Crystal; Space group; Theory; ρ [g/cm3]; Energy relative to competing phases [meV/atom]; Cohesive energy of the solid [eV per atom]
tetragonal TlBiO₂; I4̄; r2SCAN+rVV10; 9.64; -14; 3.76
rhombohedral NaTa(BO₃)₂; R3̄; r²SCAN; 4.88; 20; 6.58